## (101) magnesium indium selenide surface (space group I-42m), slab thickness = 10.3 Å
HSE results
calculated bandgap: 2.1 eV

## Sr-Ca-Ni compound SrCa₇Ni₄ (space group P1), under biaxial strain of +1.5% in the (100) plane
HSE12s results
calculated bandgap: 0.0 eV

## CoSb2-type iridium pernitride, ε_[010] = +1%, uniaxial
HSE results
calculated bandgap: 1.1 eV

## NaCl-type ruthenium monohydride
r²SCAN results
calculated bandgap: 0.0 eV

## Cd2Ge2As3P (space group C2)
DD-RSH-CAM with spin-orbit coupling results
calculated bandgap: 0.7 eV

## HfAl₂F₈ (hafnium aluminum fluoride) (space group C2/m), same cell size and shape as HfGa₂F₈
r²SCAN results
calculated bandgap: 3.0 eV

## PaOI₃ (space group Cmcm)
r2SCAN+rVV10 results
calculated bandgap: 1.2 eV

## MnW(PO₄)₂ (space group P2₁/m)
HSE results
calculated bandgap: 1.8 eV

## Ta-Ir compound TaIr (space group P4/mmm)
TPSS results
calculated bandgap: 0.0 eV

## NiTeO₄ (space group Imma)
HSE results
calculated bandgap: 2.8 eV

## Hf2Si (space group I4/mcm)
mBEEF results
calculated bandgap: 0.0 eV

## CaCdSnGeTe₄ (space group Pmmm)
r2SCAN+rVV10 results
calculated bandgap: 0.0 eV